With r2SCAN, we obtain for LaRh₃ in P6₃/mmc a DOS at the Fermi level of 0.86 per eV per atom.
Calculations on Tl2ZnSnF6 in R-3 with r2SCAN yield a mn* parallel to the (001) plane of 0.99 m0 and a me*[001] of 0.54 m0.